Calculated properties

| crystal | space group | case | theory | result |
|---|---|---|---|---|
| F4MnO2 | #2 | - | r²SCAN+rVV10 | elastic constant (C11) 152 GPa; elastic constant (C12) 20.1 GPa; elastic constant (C13) 11.7 GPa; elastic constant (C22) 30.3 GPa; elastic constant (C23) 10.9 GPa; elastic constant (C33) 19.4 GPa |
| Ag2CdSiTe4 | #121 | - | PBEsol | elastic constant C33 59.78 GPa; elastic constant C44 20.78 GPa; Poisson's ratio (Hill average) 0.359; longitudinal speed of sound in a polycrystal 3.406 km/s; transverse speed of sound in a polycrystal 1.597 km/s; elastic Debye temperature 171.3 K |
| BaMg2Sr | #225 | - | r²SCAN | bulk modulus 19 GPa |
| Ti3VO8 | Immm | +1.5% biaxial strain in the (100) plane | MS-PBEl | magnetic moment 0.08 μB per atom |